We ran DFT-r2SCAN on CaTiN2 in I41/amd and found that its cell volume V is 188.3 Å³, its number of atoms in the cell is 16 and its volume per atom is 11.77 Å³.
When Ca6Mg3CdAl2 in I4mm is calculated with r2SCAN+SOC, the volume of the unit cell is 686.4 Å³ and the number of formula units Z is 2.
When AlLaNi2As2 in P-3m1 is calculated with DFT-r2SCAN, the unit cell volume is 100.7 Å³, the number of atoms in the cell is 6 and the volume per atom is 16.78 Å³.
We ran DFT-r2SCAN on Ta3N2 in Pmn21 and found that its cell volume is 981.6 Å³ and its number of atoms in the cell is 80.
We ran DFT-r2SCAN on Zr2MoN3 in C2/m and found that its cell volume V is 270.6 Å³, its number of atoms in the cell is 24 and its volume per atom is 11.28 Å³.
We ran DFT-r2SCAN on thiospinel CuTi2S4 in Fd-3m and found that its unit cell volume is 994.6 Å³ and its number of atoms in the cell is 56.
We ran CHGNet 0.3.0 (machine-learned potential) on Cu (copper) and found that its unit cell volume is 47.31 Å³ and its number of atoms in the cell is 4.
We ran DFT-r2SCAN on Pt4NiCu3 in P4/mmm and found that its unit cell volume (8 atoms) is 107.1 Å³.
When KLiSO4 in F-43m is calculated with DFT-HSE06, the cell volume (28 atoms) is 447.1 Å³.
We ran WC on InGa5AsP2Sb3 in Cm and found that its volume of the unit cell is 622.6 Å³ and its number of atoms in the cell is 24.
When ZnB4Sb3 in Cmcm is calculated with r2SCAN+rVV10, the cell volume V (32 atoms) is 525.1 Å³.
We ran r2SCAN+rVV10 on LaSnO in P4/nmm and found that its unit cell volume is 138.6 Å³ and its number of atoms in the cell is 6.
When TaTiIr10 in Pmmm is calculated with PET-OMat-S (machine-learned potential), the unit-cell volume (Z = 1) is 177.4 Å³.
When V4GaTe8 in F-43m is calculated with DFT-PBEsol, the cell volume (52 atoms) is 1266 Å³ and the volume per atom is 24.35 Å³.
We ran r2SCAN+SOC on InGa3P2Sb2 in Pm and found that its cell volume is 205.0 Å³, its number of formula units Z is 1 and its volume per atom is 25.62 Å³.
We ran MACE-MPA-0 (machine-learned potential) on Na2HfSeO6 in R-3 and found that its cell volume V (hexagonal axes, Z = 3) is 340.8 Å³.
We ran PET-OMat-S (machine-learned potential) on La2NiCu3 in Pmm2 and found that its unit cell volume is 122.3 Å³, its number of formula units Z is 1 and its volume per atom is 20.38 Å³.
We ran DFT-r2SCAN on MnCo2PtNi4 in P4/mmm and found that its unit cell volume (8 atoms) is 93.36 Å³.
When CsAgH2 in R-3m is calculated with r2SCAN+rVV10, the volume of the unit cell (hexagonal axes) is 353.8 Å³ and the number of formula units Z is 3.
We ran r2SCAN+U on Nd8Cr7RhO24 in P-1 and found that its unit cell volume is 465.6 Å³, its number of formula units Z is 1 and its volume per atom is 11.64 Å³.
We ran SevenNet-0 (machine-learned potential) on MgTiO3 (magnesium titanate) in Cmcm and found that its cell volume (Z = 4) is 197.6 Å³.
When Zr4C2PSe in P-6m2 is calculated with DFT-PBEsol, the conventional cell volume (8 atoms) is 125.4 Å³.
When NaBiSSe in R3m is calculated with DFT-PBEsol, the unit cell volume (hexagonal axes, Z = 3) is 298.6 Å³ and the volume per atom is 24.88 Å³.
When La2BC in C2/m is calculated with DFT-r2SCAN, the unit-cell volume is 387.2 Å³ and the number of atoms in the cell is 16.